First-principles data

When LiLa(CN2)2 (P21/m) is calculated with r2SCAN meta-GGA, the cell volume (16 atoms) is 217.0 Å³ and the volume per atom is 13.56 Å³.
We ran r2SCAN meta-GGA on Ga7Ir8Mg (Pm-3m) and found that its cell volume V (16 atoms) is 221.8 Å³ and its volume per atom is 13.86 Å³.